First-principles data

Within PBEsol, a thin film exposing the (11-20) face of CuRu (~8 Å thick, outermost Ru replaced by Co) is found to have a workfunction of 4.53 eV. Within r2SCAN, the (21-30) facet of Ru<sub>6</sub>Ti<sub>7</sub>W (R-3, #148) is found to have a workfunction of 3.84 eV. The (021) facet of Ag<sub>3</sub>Mn (Cmmm, #65) was studied in r2SCAN, where its workfunction equals 4.01 eV. Within r2SCAN, the (012) surface of Zr2NiP (P21/m) (no spin) is found to have a workfunction of 3.69 eV. The (0001) facet of Al<sub>3</sub>CZr<sub>5</sub> (P6<sub>3</sub>/mcm, #193) (C (out of Zr<sub>2</sub>C) termination above Zr<sub>3</sub>Al<sub>3</sub>) was studied in r2SCAN, where its workfunction equals 4.04 eV. The (0001) facet of As<sub>2</sub>C<sub>2</sub>CrTi<sub>3</sub> (P3m1, #156) (Cr termination above C) was studied in r2SCAN, where its workfunction equals 4.15 eV. The (11-20) facet of AgCo<sub>2</sub>Cu (R-3m, #166) (film thickness 6.5 Å) was studied in PBEsol, where its workfunction equals 4.50 eV. The (110) facet of Ga<sub>4</sub>Pr<sub>9</sub> (I4/m, #87) (Ga termination above Pr and Pr) was studied in r2SCAN, where its workfunction equals 3.00 eV. Within r2SCAN, the (21-30) facet of Cu<sub>2</sub>LiSn (P6<sub>3</sub>/mmc, #194) is found to have a workfunction of 3.83 eV. The (100) facet of CrSe<sub>4</sub>Te<sub>2</sub>W<sub>2</sub> (Pc, #7) (Te termination above Cr) was studied in r²SCAN+rVV10, where its workfunction equals 4.69 eV. Within r2SCAN, the (001) surface of La3Ni3Si7 (Amm2) (ending in Ni over 2 Si) is found to have a workfunction of 4.54 eV. Within r2SCAN, the (111) facet of ordered CuTe<sub>0.5</sub>S<sub>0.5</sub> (P-4m2, #115) is found to have a workfunction of 5.34 eV.